Computed values

Formula  Symmetry  Method  Result
Y5Cu2Bi  I4/mcm  r2SCAN  nearest-neighbour Y–Cu distance 2.91 angstrom; nearest-neighbour Y–Bi distance 3.26 angstrom
MnPd2Sn4  R-3m  r2SCAN  nearest-neighbour Mn–Pd distance 2.66 angstrom; nearest-neighbour Pd–Sn distance 2.71 angstrom
YScAg2Ge2  P3m1  r2SCAN  nearest-neighbour Ag–Ge distance 2.60 angstrom; nearest-neighbour Sc–Ag distance 2.89 angstrom; nearest-neighbour Y–Ge distance 2.95 angstrom
C22H18CuN10O14S4  P-1  r²SCAN+rVV10  nearest-neighbour Cu–O distance 1.96 angstrom